[HSE06 with spin–orbit coupling] orthorhombic InMgS4Y (Imma), p-type conduction: thermopower at 600 K for a doping level of 1e+18 cm⁻³ = 688 uV/K, thermopower at 600 K for a doping level of 1e+19 cm⁻³ = 490 uV/K, thermopower at 600 K for a doping level of 1e+20 cm⁻³ = 297 uV/K, thermopower at 600 K for a doping level of 1e+21 cm⁻³ = 130 uV/K
[HSE06 with spin–orbit coupling] orthorhombic CoPTi (Pnma), electrons in the conduction band: thermopower at 600 K for a doping level of 1e+18 cm⁻³ = -15 uV/K, thermopower at 600 K for a doping level of 1e+19 cm⁻³ = -16 uV/K, thermopower at 600 K for a doping level of 1e+20 cm⁻³ = -22 uV/K, thermopower at 600 K for a doping level of 1e+21 cm⁻³ = -46 uV/K
[r2SCAN with spin–orbit coupling] Cu2BeSnSe4 (I-4), holes (remark: The undoped crystal's own electrons and holes change the coefficient by 10 μV/K or more up to 10¹⁸ per cm³ at 600 K and up to 10¹⁹ at 900 K, and the second set's often at heavier doping and lower temperature too. Those values, of which some even have their sign reversed, hang on the gap, and on giving electrons and holes the same relaxation time. r2SCAN usually makes a gap too narrow. HSE06 gives these bands a gap of 1.12 eV): thermopower at 600 K for a doping level of 1e+18 cm⁻³ = 211 uV/K, thermopower at 600 K for a doping level of 1e+19 cm⁻³ = 472 uV/K, thermopower at 600 K for a doping level of 1e+20 cm⁻³ = 290 uV/K, thermopower at 600 K for a doping level of 1e+21 cm⁻³ = 130 uV/K
[r2SCAN with spin–orbit coupling] monoclinic BaIn2O4 (P21/m), p-type conduction: thermopower at 600 K for a doping level of 1e+18 cm⁻³ = 834 uV/K, thermopower at 600 K for a doping level of 1e+19 cm⁻³ = 636 uV/K, thermopower at 600 K for a doping level of 1e+20 cm⁻³ = 438 uV/K, thermopower at 600 K for a doping level of 1e+21 cm⁻³ = 247 uV/K
[r2SCAN with spin–orbit coupling] glaserite-type K3O8V2Y, electrons in the conduction band: thermopower at 600 K for a doping level of 1e+18 cm⁻³ = -722 uV/K, thermopower at 600 K for a doping level of 1e+19 cm⁻³ = -524 uV/K, thermopower at 600 K for a doping level of 1e+20 cm⁻³ = -328 uV/K, thermopower at 600 K for a doping level of 1e+21 cm⁻³ = -149 uV/K
[HSE06 with spin–orbit coupling] rhombohedral C3N6Y2 (R-3c), p-type conduction: thermopower at 600 K for a doping level of 1e+18 cm⁻³ = 824 uV/K, thermopower at 600 K for a doping level of 1e+19 cm⁻³ = 625 uV/K, thermopower at 600 K for a doping level of 1e+20 cm⁻³ = 427 uV/K, thermopower at 600 K for a doping level of 1e+21 cm⁻³ = 228 uV/K
[HSE06 with spin–orbit coupling] Rb2ZnI4 (P21/m), electrons: thermopower at 600 K for a doping level of 1e+18 cm⁻³ = -486 uV/K, thermopower at 600 K for a doping level of 1e+19 cm⁻³ = -294 uV/K, thermopower at 600 K for a doping level of 1e+20 cm⁻³ = -140 uV/K, thermopower at 600 K for a doping level of 1e+21 cm⁻³ = -31 uV/K
[HSE06 with spin–orbit coupling] SrMg2CrN4 (Pmn21), holes: thermopower at 600 K for a doping level of 1e+18 cm⁻³ = 727 uV/K, thermopower at 600 K for a doping level of 1e+19 cm⁻³ = 530 uV/K, thermopower at 600 K for a doping level of 1e+20 cm⁻³ = 336 uV/K, thermopower at 600 K for a doping level of 1e+21 cm⁻³ = 172 uV/K
[HSE06 with spin–orbit coupling] high-pressure clinoenstatite (MgO3Si), electrons in the conduction band: thermopower at 600 K for a doping level of 1e+18 cm⁻³ = -471 uV/K, thermopower at 600 K for a doping level of 1e+19 cm⁻³ = -276 uV/K, thermopower at 600 K for a doping level of 1e+20 cm⁻³ = -108 uV/K
[HSE06 with spin–orbit coupling] rhombohedral CsLuS2 (R-3m), electrons in the conduction band: thermopower at 600 K for a doping level of 1e+18 cm⁻³ = -592 uV/K, thermopower at 600 K for a doping level of 1e+19 cm⁻³ = -395 uV/K, thermopower at 600 K for a doping level of 1e+20 cm⁻³ = -205 uV/K, thermopower at 600 K for a doping level of 1e+21 cm⁻³ = -65 uV/K
[r2SCAN with spin–orbit coupling] chalcopyrite-type N2NaP, p-type conduction: thermopower at 600 K for a doping level of 1e+18 cm⁻³ = 852 uV/K, thermopower at 600 K for a doping level of 1e+19 cm⁻³ = 654 uV/K, thermopower at 600 K for a doping level of 1e+20 cm⁻³ = 456 uV/K, thermopower at 600 K for a doping level of 1e+21 cm⁻³ = 260 uV/K
[r2SCAN with spin–orbit coupling] orthorhombic O4SbTa (Pnna), p-type conduction: thermopower at 600 K for a doping level of 1e+18 cm⁻³ = 765 uV/K, thermopower at 600 K for a doping level of 1e+19 cm⁻³ = 566 uV/K, thermopower at 600 K for a doping level of 1e+20 cm⁻³ = 368 uV/K, thermopower at 600 K for a doping level of 1e+21 cm⁻³ = 172 uV/K
[r2SCAN with spin–orbit coupling] tetragonal BeP4Si2Zn (I-4), electrons in the conduction band: thermopower at 600 K for a doping level of 1e+18 cm⁻³ = -601 uV/K, thermopower at 600 K for a doping level of 1e+19 cm⁻³ = -403 uV/K, thermopower at 600 K for a doping level of 1e+20 cm⁻³ = -213 uV/K, thermopower at 600 K for a doping level of 1e+21 cm⁻³ = -73 uV/K
[HSE06 with spin–orbit coupling] SrSi2B2O8 (Pnma), electrons: thermopower at 600 K for a doping level of 1e+18 cm⁻³ = -499 uV/K, thermopower at 600 K for a doping level of 1e+19 cm⁻³ = -303 uV/K, thermopower at 600 K for a doping level of 1e+20 cm⁻³ = -128 uV/K
[HSE06 with spin–orbit coupling] Rb2BaMo2O8 (R-3m), electrons: thermopower at 600 K for a doping level of 1e+18 cm⁻³ = -770 uV/K, thermopower at 600 K for a doping level of 1e+19 cm⁻³ = -572 uV/K, thermopower at 600 K for a doping level of 1e+20 cm⁻³ = -374 uV/K, thermopower at 600 K for a doping level of 1e+21 cm⁻³ = -180 uV/K
[r2SCAN with spin–orbit coupling] cubic H6RuSr2 (Fm-3m), electrons in the conduction band: thermopower at 600 K for a doping level of 1e+18 cm⁻³ = -644 uV/K, thermopower at 600 K for a doping level of 1e+19 cm⁻³ = -447 uV/K, thermopower at 600 K for a doping level of 1e+20 cm⁻³ = -254 uV/K, thermopower at 600 K for a doping level of 1e+21 cm⁻³ = -95 uV/K
[r2SCAN with spin–orbit coupling] Zr2N2S (P-3m1), electrons (remark: The undoped crystal's own electrons and holes change the coefficient by 10 μV/K or more up to 10¹⁸ per cm³ at 900 K, and the second set's often at heavier doping and lower temperature too. Those values hang on the gap, and on giving electrons and holes the same relaxation time. r2SCAN usually makes a gap too narrow. HSE06 gives these bands a gap of 1.42 eV): thermopower at 600 K for a doping level of 1e+18 cm⁻³ = -546 uV/K, thermopower at 600 K for a doping level of 1e+19 cm⁻³ = -349 uV/K, thermopower at 600 K for a doping level of 1e+20 cm⁻³ = -165 uV/K, thermopower at 600 K for a doping level of 1e+21 cm⁻³ = -47 uV/K
[r2SCAN with spin–orbit coupling] monoclinic CaNb2O11P2 (C2/c), p-type conduction (remark: The holes are so heavy that they may hop rather than move in bands, which the calculation assumes): thermopower at 600 K for a doping level of 1e+18 cm⁻³ = 757 uV/K, thermopower at 600 K for a doping level of 1e+19 cm⁻³ = 558 uV/K, thermopower at 600 K for a doping level of 1e+20 cm⁻³ = 361 uV/K, thermopower at 600 K for a doping level of 1e+21 cm⁻³ = 174 uV/K
[r2SCAN with spin–orbit coupling] orthorhombic Ba2O3Pt (Immm), p-type conduction (remark: The undoped crystal's own electrons and holes change the coefficient by 10 μV/K or more up to 10¹⁸ per cm³ at 300 K, up to 10²⁰ at 600 K and up to 10²⁰ at 900 K, and the second set's often at heavier doping and lower temperature too. Those values, of which some even have their sign reversed, hang on the gap, and on giving electrons and holes the same relaxation time. r2SCAN usually makes a gap too narrow. HSE06 gives these bands a gap of 1.71 eV): thermopower at 600 K for a doping level of 1e+18 cm⁻³ = -273 uV/K, thermopower at 600 K for a doping level of 1e+19 cm⁻³ = -13 uV/K, thermopower at 600 K for a doping level of 1e+20 cm⁻³ = 304 uV/K, thermopower at 600 K for a doping level of 1e+21 cm⁻³ = 138 uV/K
[HSE06 with spin–orbit coupling] Cu2InAlSe4 (I-4), electrons: thermopower at 600 K for a doping level of 1e+18 cm⁻³ = -334 uV/K, thermopower at 600 K for a doping level of 1e+19 cm⁻³ = -155 uV/K, thermopower at 600 K for a doping level of 1e+20 cm⁻³ = -49 uV/K
[r2SCAN with spin–orbit coupling] tetragonal AgF4Y (P4/mmm), p-type conduction (remark: The holes are so heavy that they may hop rather than move in bands, which the calculation assumes): thermopower at 600 K for a doping level of 1e+18 cm⁻³ = 885 uV/K, thermopower at 600 K for a doping level of 1e+19 cm⁻³ = 687 uV/K, thermopower at 600 K for a doping level of 1e+20 cm⁻³ = 488 uV/K, thermopower at 600 K for a doping level of 1e+21 cm⁻³ = 288 uV/K
[r2SCAN with spin–orbit coupling] Ba3ZnON2 (P4/mmm), electrons (remark: The undoped crystal's own electrons and holes change the coefficient by 10 μV/K or more up to 10¹⁸ per cm³ at 600 K and up to 10¹⁹ at 900 K, and the second set's often at heavier doping and lower temperature too. Those values hang on the gap, and on giving electrons and holes the same relaxation time. r2SCAN usually makes a gap too narrow. HSE06 gives these bands a gap of 1.21 eV): thermopower at 600 K for a doping level of 1e+18 cm⁻³ = -524 uV/K, thermopower at 600 K for a doping level of 1e+19 cm⁻³ = -396 uV/K, thermopower at 600 K for a doping level of 1e+20 cm⁻³ = -208 uV/K, thermopower at 600 K for a doping level of 1e+21 cm⁻³ = -73 uV/K
[r2SCAN with spin–orbit coupling] Ca2ZnF6 (P21/c), holes (remark: The holes are so heavy that they may hop rather than move in bands, which the calculation assumes): thermopower at 600 K for a doping level of 1e+18 cm⁻³ = 854 uV/K, thermopower at 600 K for a doping level of 1e+19 cm⁻³ = 656 uV/K, thermopower at 600 K for a doping level of 1e+20 cm⁻³ = 457 uV/K, thermopower at 600 K for a doping level of 1e+21 cm⁻³ = 256 uV/K
[r2SCAN with spin–orbit coupling] trigonal F9GaSc2 (P-3m1), electrons in the conduction band (remark: The electrons are so heavy that they may hop rather than move in bands, which the calculation assumes): thermopower at 600 K for a doping level of 1e+18 cm⁻³ = -897 uV/K, thermopower at 600 K for a doping level of 1e+19 cm⁻³ = -699 uV/K, thermopower at 600 K for a doping level of 1e+20 cm⁻³ = -500 uV/K, thermopower at 600 K for a doping level of 1e+21 cm⁻³ = -301 uV/K
[r2SCAN with spin–orbit coupling] hexagonal F6Rb2Th (P-62m), p-type conduction (remark: The holes are so heavy that they may hop rather than move in bands, which the calculation assumes): thermopower at 600 K for a doping level of 1e+18 cm⁻³ = 862 uV/K, thermopower at 600 K for a doping level of 1e+19 cm⁻³ = 663 uV/K, thermopower at 600 K for a doping level of 1e+20 cm⁻³ = 465 uV/K, thermopower at 600 K for a doping level of 1e+21 cm⁻³ = 269 uV/K
[HSE06 with spin–orbit coupling] orthorhombic O6V2Zn (Pbcn), electrons in the conduction band: thermopower at 600 K for a doping level of 1e+18 cm⁻³ = -779 uV/K, thermopower at 600 K for a doping level of 1e+19 cm⁻³ = -580 uV/K, thermopower at 600 K for a doping level of 1e+20 cm⁻³ = -383 uV/K, thermopower at 600 K for a doping level of 1e+21 cm⁻³ = -197 uV/K
[HSE06 with spin–orbit coupling] LaYO3 (Imma), holes: thermopower at 600 K for a doping level of 1e+18 cm⁻³ = 696 uV/K, thermopower at 600 K for a doping level of 1e+19 cm⁻³ = 498 uV/K, thermopower at 600 K for a doping level of 1e+20 cm⁻³ = 309 uV/K, thermopower at 600 K for a doping level of 1e+21 cm⁻³ = 165 uV/K
[r2SCAN with spin–orbit coupling] Sn3O4 (Pbam), holes (remark: The undoped crystal's own electrons and holes change the coefficient by 10 μV/K or more up to 10¹⁸ per cm³ at 900 K, and the second set's often at heavier doping and lower temperature too. Those values hang on the gap, and on giving electrons and holes the same relaxation time. r2SCAN usually makes a gap too narrow. HSE06 gives these bands a gap of 1.77 eV): thermopower at 600 K for a doping level of 1e+18 cm⁻³ = 636 uV/K, thermopower at 600 K for a doping level of 1e+19 cm⁻³ = 438 uV/K, thermopower at 600 K for a doping level of 1e+20 cm⁻³ = 245 uV/K, thermopower at 600 K for a doping level of 1e+21 cm⁻³ = 82 uV/K
[HSE06 with spin–orbit coupling] cubic HfMg6S8 (Fm-3m), p-type conduction: thermopower at 600 K for a doping level of 1e+18 cm⁻³ = 707 uV/K, thermopower at 600 K for a doping level of 1e+19 cm⁻³ = 509 uV/K, thermopower at 600 K for a doping level of 1e+20 cm⁻³ = 314 uV/K, thermopower at 600 K for a doping level of 1e+21 cm⁻³ = 141 uV/K
[HSE06 with spin–orbit coupling] hexagonal AgAsBa (P63/mmc), p-type conduction: thermopower at 600 K for a doping level of 1e+18 cm⁻³ = 408 uV/K, thermopower at 600 K for a doping level of 1e+19 cm⁻³ = 232 uV/K, thermopower at 600 K for a doping level of 1e+20 cm⁻³ = 110 uV/K
[r2SCAN with spin–orbit coupling] triclinic La2Mo2O9 (P1), electrons in the conduction band (remark: The electrons are so heavy that they may hop rather than move in bands, which the calculation assumes): thermopower at 600 K for a doping level of 1e+18 cm⁻³ = -769 uV/K, thermopower at 600 K for a doping level of 1e+19 cm⁻³ = -571 uV/K, thermopower at 600 K for a doping level of 1e+20 cm⁻³ = -372 uV/K, thermopower at 600 K for a doping level of 1e+21 cm⁻³ = -173 uV/K
[r2SCAN with spin–orbit coupling] monoclinic Ga4O8Sn (C2/m), p-type conduction: thermopower at 600 K for a doping level of 1e+18 cm⁻³ = 778 uV/K, thermopower at 600 K for a doping level of 1e+19 cm⁻³ = 580 uV/K, thermopower at 600 K for a doping level of 1e+20 cm⁻³ = 381 uV/K, thermopower at 600 K for a doping level of 1e+21 cm⁻³ = 182 uV/K